## Be5Sc [No. 191]
DFT-PBEsol results
ab-plane electron-phonon resistivity at 300 K: 12.29 μΩ-cm
phonon-limited resistivity along the c axis at 300 K: 9.773 μΩ-cm
electron-phonon coupling constant λ: 0.323
electronic mean free path at T = 300 K: 11.22 nm

## CaPd2PSi [No. 107], on the lattice of CaPd2PAs
DFT-PBEsol results
ab-plane electron-phonon resistivity at 300 K: 41.85 μΩ-cm
phonon-limited resistivity along the c axis at 300 K: 18.33 μΩ-cm
electron-phonon coupling constant λ: 0.496
electronic mean free path at T = 300 K: 5.727 nm

## LaSc2S3 [No. 164]
DFT-r2SCAN results
ab-plane electron-phonon resistivity at 300 K: 29.16 μΩ-cm
phonon-limited resistivity along the c axis at 300 K: 26.66 μΩ-cm
electron-phonon coupling constant λ: 0.565
electronic mean free path at T = 300 K: 4.413 nm

## MoCu4 [I4/m], on the lattice of MoNi4
DFT-PBEsol results
ab-plane electron-phonon resistivity at 300 K: 47.08 μΩ-cm
phonon-limited resistivity along the c axis at 300 K: 35.33 μΩ-cm
electron-phonon coupling constant λ: 0.427
electronic mean free path at T = 300 K: 2.791 nm

## ScRhAg2 [No. 139]
DFT-r2SCAN results
ab-plane electron-phonon resistivity at 300 K: 15.13 μΩ-cm
phonon-limited resistivity along the c axis at 300 K: 9.397 μΩ-cm
electron-phonon coupling constant λ: 0.208
electronic mean free path at T = 300 K: 14.64 nm

## Zr6AuP2 [No. 189]
DFT-r2SCAN results
ab-plane electron-phonon resistivity at 300 K: 113.8 μΩ-cm
phonon-limited resistivity along the c axis at 300 K: 35.28 μΩ-cm
electron-phonon coupling constant λ: 0.499
electronic mean free path at T = 300 K: 3.136 nm

## Ti3C2Ge [P63/mmc]
DFT-r2SCAN results
ab-plane electron-phonon resistivity at 300 K: 15.31 μΩ-cm
phonon-limited resistivity along the c axis at 300 K: 21.38 μΩ-cm
electron-phonon coupling constant λ: 0.277
electronic mean free path at T = 300 K: 9.878 nm
experiment: resistivity = 28 μΩ cm (MAX phase, 300 K, residual resistivity ratio 5.6)

## ordered Ta0.5Nb1.5CN [No. 156]
DFT-r2SCAN results
ab-plane electron-phonon resistivity at 300 K: 25.45 μΩ-cm
phonon-limited resistivity along the c axis at 300 K: 71.71 μΩ-cm
electron-phonon coupling constant λ: 0.537
electronic mean free path at T = 300 K: 3.940 nm